Within MACE-MPA-0 (machine-learned potential), tetragonal Al2NP (P-4m2) is found to have a cell volume V of 59.05 Å³ and a number of formula units Z of 1.

Within PBEsol, B20 RuGe (P213) is found to have a cell volume V (Z = 4) of 112.6 Å³.

rhombohedral Al5P2As2Sb (R3m) was studied in PBEsol, where its cell volume V (hexagonal axes) equals 689.9 Å³, its number of formula units Z equals 3 and its volume per atom equals 23.00 Å³.

Within r2SCAN, Hf4Ta3WSi4 (I-42m) is found to have a cell volume V (24 atoms) of 418.3 Å³ and a volume per atom of 17.43 Å³.

Within r2SCAN, tetragonal AISe (AgInSe2) (P4/nmm) is found to have a cell volume V (Z = 2) of 181.8 Å³.

monoclinic Sr-Ni-Sn compound SrNi3Sn2 (C2/m) was studied in r2SCAN, where its cell volume V equals 476.4 Å³, its number of atoms in the cell equals 24 and its volume per atom equals 19.85 Å³.

D023-ZrGa3 (I4/mmm) was studied in LDA, where its cell volume V (16 atoms) equals 261.0 Å³.

Within PET-OMAD-S (machine-learned potential), orthorhombic Cu6AlGe (copper aluminum germanide) (Pmm2) is found to have a cell volume V (Z = 1) of 96.54 Å³.